Calculated properties

When tetragonal K₄PbO₄ (I4̄2m, tetragonal) is calculated with r2SCAN, the conventional cell volume (Z = 2) is 362.2 Å³.
When Ba3In2O6 (I4/mmm) is calculated with BEEF-vdW, the unit cell volume (Z = 2) is 398.6 Å³.